[DFT (r2SCAN)] CdBeO2 (cadmium beryllium oxide) [No. 33]: mean electron effective mass = 0.35 electron masses
[DFT (PBEsol)] Ga2BP3 [No. 44]: mean electron effective mass = 0.33 electron masses
[EV93] Bi4SSe3Te2 [No. 160]: mean electron effective mass = 0.19 electron masses
[DFT (r2SCAN)] Li4FeSbPo2O12 [No. 1]: mean electron effective mass = 0.76 electron masses
[r2SCAN+rVV10] C7H8AuBrN2 [No. 2]: mean electron effective mass = 1.30 electron masses
[r2SCAN+U+rVV10] Hg3CrO2F6 [No. 12]: mean electron effective mass = 33.00 electron masses
[DFT-LDA] BaPb2P2O8 [No. 160]: mean electron effective mass = 0.74 electron masses
[PBEsol+D3(BJ)] ordered GaP0.2As0.8 [No. 119]: mean electron effective mass = 0.05 electron masses